DFT results

Within r²SCAN+rVV10, the (001) surface of CoGeTe (Pbca) (5.5 Å film) is found to have a VBM depth below vacuum of 5.14 eV. Within HSE, a (110) slab of fergusonite LuNbO₄ (No. 15) (LuO-terminated, with O beneath, from the bulk band edges) is found to have a VBM depth below vacuum of 6.60 eV.